First-principles data

Within r²SCAN+U, strontium iron ruthenium oxide (SrFeRuO6) (space group P312, trigonal) (T/K = 300) is found to have a median speed (heat carriers along the best direction) of 2.3 km/s and a median lifetime (heat carriers along the best direction) of 8.6 ps.
Within r²SCAN, iron platinum oxide (FePt3O8) (space group P6_3mc, hexagonal) (T/K = 300) is found to have a median speed (heat carriers along the best direction) of 2.4 km/s and a median lifetime (heat carriers along the best direction) of 33 ps.
PtP2S6 (space group R3, rhombohedral) (T/K = 300) was studied in r²SCAN+rVV10, where its median speed (heat carriers along the worst direction) equals 1.8 km/s and its median lifetime (heat carriers along the worst direction) equals 48 ps.
Within r²SCAN+rVV10, CoV2S6 (space group C2/m) (at 600 K) is found to have a median speed (heat carriers along the best direction) of 2.7 km/s and a median lifetime (heat carriers along the best direction) of 5.3 ps.